## AsTeSe (space group C2/m)
r2SCAN+rVV10 results
shear modulus G: 13.3 GPa
Young modulus: 34.2 GPa
negative ratio of transverse to axial strain: 0.28
crystallographic density D_x: 5.52 g/cm^3
bulk modulus: 22.3 GPa
A_U: 2.4

## La3NiPt2ZnSn2 (space group Amm2)
r²SCAN results
shear modulus G: 35.8 GPa
Young modulus: 94.9 GPa
negative ratio of transverse to axial strain: 0.32
crystallographic density D_x: 9.52 g/cm^3
bulk modulus: 89.4 GPa
A_U: 0.23